According to HSE, ordered Li<sub>3</sub>Sb<sub>0.5</sub>As<sub>0.5</sub> in #187 has a conventional cell volume (8 atoms) of 141.3 Å³ and a volume per atom of 17.66 Å³.
At the r²SCAN level, TaMo<sub>2</sub>CN<sub>2</sub> in #187 shows a conventional cell volume of 62.31 Å³, a number of atoms in the cell of 6 and a volume per atom of 10.39 Å³.
At the PET-OMAD-S (machine-learned potential) level, Na<sub>2</sub>Li<sub>2</sub>BaP<sub>2</sub> in #166 shows a conventional cell volume (hexagonal axes) of 460.8 Å³, a number of atoms in the cell of 21 and a volume per atom of 21.94 Å³.
According to GGA-PBE, PbCaTiRuO<sub>6</sub> in #82 has a conventional cell volume (20 atoms) of 241.9 Å³ and a volume per atom of 12.10 Å³.
At the r2SCAN+rVV10 level, BaSr<sub>3</sub>Bi<sub>2</sub>O in #71 shows a conventional cell volume (Z = 2) of 460.7 Å³.
At the HSE level, SnPbGeCSi<sub>8</sub> in #1 shows a conventional cell volume (12 atoms) of 246.0 Å³.
According to MS-B86bl, NiC in #63 has a conventional cell volume (Z = 4) of 65.34 Å³.
According to DFT-LDA, WC-type MoP has a conventional cell volume (Z = 1) of 27.84 Å³.
According to SCAN, B1 BeSe has a conventional cell volume (Z = 4) of 118.6 Å³.
According to r²SCAN, defect chalcopyrite ZnGa<sub>2</sub>Te<sub>4</sub> has a conventional cell volume of 430.6 Å³ and a number of formula units Z of 2.
According to rigid-ion Morse (force field), calcio-olivine (Ca<sub>2</sub>SiO<sub>4</sub>) has a conventional cell volume (28 atoms) of 387.9 Å³.
According to r²SCAN, Sr2EuSnS4 in Cmmm has a conventional cell volume (Z = 2) of 426.1 Å³.
At the MACE-MPA-0 (machine-learned potential) level, cubic Sr2TiAlO6 (strontium titanium aluminum oxide) in Fm-3m shows a conventional cell volume (40 atoms) of 472.4 Å³.
At the r2SCAN+D3(BJ) level, SnMoS<sub>4</sub> in #187 shows a conventional cell volume (Z = 1) of 120.2 Å³ and a volume per atom of 20.04 Å³.
At the HSE level, Sr3GeS4 in Pmn21 shows a conventional cell volume (16 atoms) of 429.4 Å³.
At the r2SCAN+rVV10 level, Zr<sub>2</sub>SnSe<sub>6</sub> in #162 shows a conventional cell volume (9 atoms) of 235.9 Å³ and a volume per atom of 26.21 Å³.
According to GGA-PBEsol, Rb<sub>2</sub>PbSe<sub>2</sub>O<sub>8</sub> in #166 has a conventional cell volume (hexagonal axes) of 631.9 Å³ and a number of formula units Z of 3.
At the r²SCAN level, LiYOTe in #129 shows a conventional cell volume of 155.4 Å³, a number of formula units Z of 2 and a volume per atom of 19.42 Å³.
According to r²SCAN, HfZr4In in P4/mmm has a conventional cell volume (6 atoms) of 137.1 Å³.
According to r²SCAN, Nb<sub>2</sub>V<sub>2</sub>Mo<sub>3</sub> in #12 has a conventional cell volume of 217.8 Å³ and a number of formula units Z of 2.
At the PET-OMat-S (machine-learned potential) level, MoAu<sub>3</sub>Zn<sub>2</sub> in #123 shows a conventional cell volume (6 atoms) of 97.56 Å³ and a volume per atom of 16.26 Å³.
At the r²SCAN level, Zr4PtAu in P4/mmm shows a conventional cell volume (6 atoms) of 123.4 Å³.
According to r²SCAN, Bi<sub>4</sub>SiS<sub>4</sub> in #9 has a conventional cell volume of 1057 Å³ and a number of formula units Z of 4.
According to PET-OMat-S (machine-learned potential), Sr<sub>2</sub>FeNbO<sub>6</sub> in #225 (remark: not the ground state) has a conventional cell volume (Z = 4) of 502.4 Å³.
At the r2SCAN+rVV10 level, AgIn<sub>5</sub>Se<sub>8</sub> in #51 shows a conventional cell volume (Z = 2) of 733.0 Å³.
At the MACE-MPA-0 (machine-learned potential) level, OsS2 in P42/mnm shows a conventional cell volume (6 atoms) of 103.7 Å³ and a volume per atom of 17.29 Å³.
At the r2SCAN+rVV10 level, Li2MgSnSe4 in Pmn21 shows a conventional cell volume of 405.6 Å³ and a number of formula units Z of 2.
According to GGA-PBEsol, LaLu7Si8O28 in P1 has a conventional cell volume (Z = 1) of 522.8 Å³ and a volume per atom of 11.88 Å³.
According to vdW-DF-cx, ordered MgS<sub>0.5</sub>Se<sub>0.5</sub> in #166 has a conventional cell volume (hexagonal axes, 12 atoms) of 227.6 Å³ and a volume per atom of 18.97 Å³.
At the PET-OMAD-S (machine-learned potential) level, Ga<sub>3</sub>NSb<sub>2</sub> in #119 shows a conventional cell volume of 258.8 Å³, a number of atoms in the cell of 12 and a volume per atom of 21.57 Å³.
According to rev-vdW-DF2, CeOBiS<sub>2</sub> in #129 has a conventional cell volume of 214.9 Å³ and a number of formula units Z of 2.
At the PET-OMat-S (machine-learned potential) level, Ta<sub>12</sub>NiRh<sub>3</sub> in #202 shows a conventional cell volume (Z = 4) of 1090 Å³ and a volume per atom of 17.02 Å³.